First-principles data

Formula  Symmetry  Theory  Result
Al4InAsSb4  R3m  PBEsol  cell volume (hexagonal axes) 866.5 Å³; number of atoms in the cell 30
Ta2CoRu5  I4/mmm  HSE06  unit cell volume (Z = 2) 222.6 Å³
NaAsS2  C2/c  PBEsol  volume of the unit cell 346.9 Å³; number of atoms in the cell 16; volume per atom 21.68 Å³
Pt5NiCr2  I4/mmm  MACE-MPA-0 (machine-learned potential)  unit cell volume (Z = 2) 233.4 Å³
Sc3Ru2Ni  P4/mmm  r2SCAN  unit cell volume (Z = 1) 96.35 Å³
Al2MgTeSe3  P1  r2SCAN+rVV10  cell volume 188.3 Å³; number of atoms in the cell 7
AuCaSrP  F-43m  HSE06  unit cell volume 398.0 Å³; number of atoms in the cell 16
Pt8Te  I4/mmm  r2SCAN  unit cell volume 287.6 Å³; number of atoms in the cell 18
HfSi3O8  P2/m  r2SCAN  conventional cell volume 106.7 Å³; number of formula units Z 1
Sn2Hg2Sr  C2/m  r2SCAN  unit cell volume 567.2 Å³; number of atoms in the cell 20
Ga2Cu9Pt4Ir  I4/mmm  r2SCAN+rVV10  volume of the conventional unit cell (32 atoms) 410.9 Å³
Ge4C  R3m  PET-OMat-S (machine-learned potential)  unit cell volume (hexagonal axes, Z = 6) 568.9 Å³; volume per atom 18.96 Å³